First-principles data

Ag2B2SeS3 in #5, missing B atom | HSE (remark: further charges may be stable) | transition level ε(+/-) measured from the VBM 0.65 eV | transition level ε(+/-) measured down from the CBM 2.10 eV | transition level ε(-/2-) measured from the VBM 1.08 eV | transition level ε(-/2-) measured down from the CBM 1.66 eV | transition level ε(2-/3-) measured from the VBM 1.21 eV | transition level ε(2-/3-) measured down from the CBM 1.53 eV
amorphous Si33.33O66.67 (at.%), Si-on-O antisite, site-to-site average | HSE (remark: this method failed its lab check; a learned potential made the glass; HSE06 spreads holes too much in silica) | transition level ε(-/2-) measured from the VBM 7.00 eV | transition level ε(-/2-) measured down from the CBM 0.49 eV | transition level ε(2+/0) measured from the VBM 3.19 eV | transition level ε(2+/0) measured down from the CBM 4.31 eV | transition level ε(0/2-) measured from the VBM 6.52 eV | transition level ε(0/2-) measured down from the CBM 0.97 eV
Ba2B4Se13 in #14, Br-on-Se substitution, Wyckoff position 4e at (0.46, 0.23, 0.94) | HSE | transition level ε(+/0) measured from the VBM 0.88 eV | donor ionization energy (+/0) 1.37 eV | acceptor ionization energy (0/-) 0.94 eV | transition level ε(0/-) measured down from the CBM 1.31 eV
Cu2HgSnSeS3 in #8, missing Cu atom | HSE | acceptor ionization energy (0/-) 0.05 eV | transition level ε(0/-) measured down from the CBM 0.57 eV
RbNaZn2P2 in #164, missing P atom | DD-RSH-CAM (remark: further charges may be stable) | transition level ε(3+/2+) measured from the VBM 0.06 eV | transition level ε(3+/2+) measured down from the CBM 1.76 eV | transition level ε(2+/+) measured from the VBM 0.30 eV | transition level ε(2+/+) measured down from the CBM 1.52 eV | transition level ε(+/0) measured from the VBM 1.41 eV | donor ionization energy (+/0) 0.41 eV
InGaZnO4 in #10, missing In atom, ordered alloy | HSE (remark: the host may rearrange around v_In(0)) | transition level ε(0/2-) measured from the VBM 1.38 eV | transition level ε(0/2-) measured down from the CBM 1.60 eV
MgSnN2 in I-42d, N on Sn's site | HSE | transition level ε(+/0) measured from the VBM 2.01 eV | donor ionization energy (+/0) 0.16 eV
AgAlO2 in #33, N-on-O substitution, at (0.12, 0.17, 0.44), Wyckoff 4a | HSE | acceptor ionization energy (0/-) 1.83 eV | transition level ε(0/-) measured down from the CBM 0.55 eV
Mg2ZnO3 in #164, N-on-O substitution, 2d (1/3, 2/3, z) with z = 0.83 | r2SCAN with HSE06 band edges | acceptor ionization energy (0/-) 1.98 eV | transition level ε(0/-) measured down from the CBM 2.99 eV
scheelite ZrGeO4, Ge self-interstitial | DD-RSH-CAM (remark: further charges may be stable) | transition level ε(4+/2+) measured from the VBM 4.47 eV | transition level ε(4+/2+) measured down from the CBM 2.50 eV | transition level ε(2+/0) measured from the VBM 4.81 eV | transition level ε(2+/0) measured down from the CBM 2.16 eV
AgGaGeS4 in #82, missing Ga atom | r2SCAN with HSE06 band edges (remark: further charges may be stable) | transition level ε(-/2-) measured from the VBM 1.81 eV | transition level ε(-/2-) measured down from the CBM 1.26 eV | transition level ε(2-/3-) measured from the VBM 2.02 eV | transition level ε(2-/3-) measured down from the CBM 1.05 eV
IrS2 in #62, F-on-S substitution, on the 4c site with fractional coordinates (0.49, 0.25, 0.72) | r2SCAN with HSE06 band edges | transition level ε(+/0) measured from the VBM 0.79 eV | donor ionization energy (+/0) 0.34 eV | acceptor ionization energy (0/-) 0.92 eV | transition level ε(0/-) measured down from the CBM 0.21 eV
AgIn2PSe2 in #119, missing Ag atom | r2SCAN+rVV10 with HSE06 band edges | acceptor ionization energy (0/-) 0.06 eV | transition level ε(0/-) measured down from the CBM 0.80 eV
SrGaTaO5 in #15, N-on-O substitution, crystallographic site 8f, atomic coordinates (0.1, 0.2, 0.6) | r2SCAN with HSE06 band edges | transition level ε(3+/2+) measured from the VBM 1.09 eV | transition level ε(3+/2+) measured down from the CBM 4.13 eV | acceptor ionization energy (0/-) 1.99 eV | transition level ε(0/-) measured down from the CBM 3.23 eV
MgScGaO4 in #74, missing Mg atom | HSE (remark: further charges may be stable) | transition level ε(2+/0) measured from the VBM 0.64 eV | transition level ε(2+/0) measured down from the CBM 4.14 eV | acceptor ionization energy (0/-) 1.47 eV | transition level ε(0/-) measured down from the CBM 3.31 eV | transition level ε(-/2-) measured from the VBM 1.50 eV | transition level ε(-/2-) measured down from the CBM 3.28 eV
anti-bixbyite Mg3P2, missing P atom, at (0, 0, 0), Wyckoff 8a | DD-RSH-CAM | acceptor ionization energy (0/-) 2.54 eV | transition level ε(0/-) measured down from the CBM 0.03 eV
stannite CuZn2GaSe4, Li-on-Zn substitution | HSE | acceptor ionization energy (0/-) 0.06 eV | transition level ε(0/-) measured down from the CBM 1.74 eV
Mg4TiN4 in #2, Ti self-interstitial | HSE | transition level ε(4+/3+) measured from the VBM 1.64 eV | transition level ε(4+/3+) measured down from the CBM 1.14 eV
Li2GeO3 in Cmc21, O vacancy, site 8b at 0.15 0.18 0.4 | r2SCAN with HSE06 band edges (remark: further charges may be stable) | transition level ε(2+/0) measured from the VBM 2.10 eV | transition level ε(2+/0) measured down from the CBM 3.56 eV
MgZn4S5 in P3m1, Zn on S's site, site 1b at 1/3 2/3 0.82 | r2SCAN with HSE06 band edges | transition level ε(-/2-) measured from the VBM 3.45 eV | transition level ε(-/2-) measured down from the CBM 0.00 eV
wolframite-type GaTaO4, Ta-on-Ga antisite | HSE | transition level ε(2+/+) measured from the VBM 4.38 eV | transition level ε(2+/+) measured down from the CBM 0.80 eV | transition level ε(+/0) measured from the VBM 4.79 eV | donor ionization energy (+/0) 0.39 eV | acceptor ionization energy (0/-) 5.04 eV | transition level ε(0/-) measured down from the CBM 0.14 eV
tetragonal scheelite LuNbO4, Lu self-interstitial | HSE | transition level ε(3+/2+) measured from the VBM 3.43 eV | transition level ε(3+/2+) measured down from the CBM 1.92 eV | transition level ε(2+/+) measured from the VBM 3.71 eV | transition level ε(2+/+) measured down from the CBM 1.64 eV
paracelsian-type SrGa2Si2O8, Li-on-Sr substitution | HSE (remark: further charges may be stable) | acceptor ionization energy (0/-) 0.82 eV | transition level ε(0/-) measured down from the CBM 5.15 eV
SrZnPF in #129, missing F atom | HSE | transition level ε(+/0) measured from the VBM 1.70 eV | donor ionization energy (+/0) 0.02 eV
Mg2HfO4 in #12, Mg self-interstitial | r2SCAN with HSE06 band edges | transition level ε(2+/+) measured from the VBM 4.58 eV | transition level ε(2+/+) measured down from the CBM 0.90 eV
SrWON2 in P1, O vacancy, site 1a at 0.49 0.0 0.04 | r2SCAN with HSE06 band edges (remark: further charges may be stable) | transition level ε(2+/0) measured from the VBM 1.18 eV | transition level ε(2+/0) measured down from the CBM 0.22 eV
YBiO4 in #13, missing Y atom | r2SCAN with HSE06 band edges | transition level ε(-/3-) measured from the VBM 1.98 eV | transition level ε(-/3-) measured down from the CBM 0.18 eV
Cu3Ga3SiSe8 in #81, N-on-Se substitution, site multiplicity 4, Wyckoff letter h, frac. coords 0.25 0.25 0.39 | HSE (remark: further charges may be stable) | acceptor ionization energy (0/-) 0.33 eV | transition level ε(0/-) measured down from the CBM 1.65 eV
BiSb3Se6 in P21/m, Se on Sb's site, site 2e at 0.35 0.25 0.93 | HSE | transition level ε(+/-) measured from the VBM 0.18 eV | transition level ε(+/-) measured down from the CBM 0.64 eV
β-Si3N4, C-on-N substitution next to the O interstitial | PBE0 | transition level ε(2+/+) measured from the VBM 0.99 eV | transition level ε(+/0) measured from the VBM 1.66 eV | acceptor ionization energy (0/-) 1.81 eV
PbTiO3 in #15, Cl-on-O substitution, crystallographic site 8f, atomic coordinates (0.14, 0.22, 0.85) | HSE | transition level ε(+/0) measured from the VBM 3.22 eV | donor ionization energy (+/0) 0.63 eV | acceptor ionization energy (0/-) 3.72 eV | transition level ε(0/-) measured down from the CBM 0.14 eV
Ge3O4 in P42/mbc, O vacancy, site 8g at 0.33 0.83 0.25 | DD-RSH-CAM (remark: further charges may be stable) | transition level ε(2+/+) measured from the VBM 1.21 eV | transition level ε(2+/+) measured down from the CBM 2.66 eV | transition level ε(+/0) measured from the VBM 1.86 eV | donor ionization energy (+/0) 2.01 eV | acceptor ionization energy (0/-) 2.67 eV | transition level ε(0/-) measured down from the CBM 1.20 eV